Simulation summary

formula, symmetry, method, result
SrPtAs, P6₃/mmc, PBE, unit-cell volume 145.2 Å³; number of formula units Z 2; volume per atom 24.19 Å³
CaPAs, P2₁/m, rev-vdW-DF2, cell volume V 131.6 Å³; number of atoms in the cell 6